{"compound": "Fe3ScO6", "space_group": "#206", "method": "r²SCAN", "crystallographic density Dx [g/cm^3]": 4.78, "ΔE vs. competing phases [meV atom⁻¹]": 68, "cohesive energy (E_coh) [eV atom⁻¹]": 5.67}
{"compound": "MoAs", "space_group": "#187", "method": "r²SCAN", "crystallographic density Dx [g/cm^3]": 8.766, "mean nearest-neighbor separation [Å]": 2.552, "a-axis length [Å]": 3.353, "unit-cell edge length c [Å]": 3.325, "mean distance between the arsenic site and the 6 closest atoms [Å]": 2.552}
{"compound": "ZrSe", "space_group": "#194", "method": "r²SCAN", "crystallographic density Dx [g/cm^3]": 6.94, "ΔE vs. competing phases [meV atom⁻¹]": 252, "cohesive energy (E_coh) [eV atom⁻¹]": 5.41, "density of states at the Fermi energy [per eV per atom]": 0.30}
{"compound": "Y2CdAg", "space_group": "#225", "method": "r²SCAN", "crystallographic density Dx [g/cm^3]": 6.606, "mean nearest-neighbor separation [Å]": 3.191, "a-axis length [Å]": 7.370, "average distance from Cd to its 8 nearest neighbors [Å]": 3.191}